[PBE+D3(BJ)] ordered W0.75Mo0.25S1.75Te0.25 (space group Cm, monoclinic): volume of the unit cell = 440.8 Å³, number of atoms in the cell = 24, volume per atom = 18.37 Å³